Formula & Symmetry & Functional & Remark & Hull distance [meV atom⁻¹] & ρ$_{calc}$ [g/cm3] & SOC-corrected formation energy [eV/atom] \\
\hline
thallium thulium bismuth selenide (Tl$_{3}$Tm$_{2}$BiSe$_{6}$) & C2/m & r2SCAN+rVV10 & 4f levels left out & 2 & 7.98 & -1.179 \\